DFT results

Q: What does r2SCAN give for In$_2$ScB$_2$N$_5$ (space group Cm)?
A: The calculated smallest direct gap is 1.770 eV.

Q: What does r²SCAN with HSE06's shift give for amorphous Al52B20Si16Zr12 oxide (remark: a learned potential made the glass)?
A: The calculated Tauc gap is 5.622 eV and the refractive index at 633 nm is 1.683.

Q: What does r²SCAN+U shifted to the HSE06 gap give for Mn$_2$(CO$_3$)$_3$ (space group P1)?
A: The refractive index at long wavelengths is 1.80, the electronic permittivity is 3.25, the refractive index at 589 nm is 1.94, the birefringence at long wavelengths is 0.197, the birefringence at 589 nm is 0.364 and the onset of direct absorption at 1 per μm is 2.42 eV.

Q: What does MS1 give for the neutral point defect Va$_{Se}$ (site 2 of 3) in a sheet of HfSnSSe$_3$ (simulation box of 24 atoms)?
A: The electron affinity is 4.89 eV.

Task: estimate the r2SCAN result for chalcopyrite CdSiAs$_2$.
Answer: refractive indices for light polarised (across c) 3.385 and refractive indices for light polarised (along c) 3.370

Q: What does r2SCAN give for GaIr4Pr (space group P-6m2)?
A: The volume is 17.6 Å³/atom.

Q: What does r2SCAN give for the (121) face of MnMoN (space group Pmn2$_1$)?
A: The surface energy is 2.15 J/m2.

Q: What does r²SCAN+rVV10 give for CaYbI$_4$ (space group P2/m)?
A: The mean electron mass is 0.60 m_e.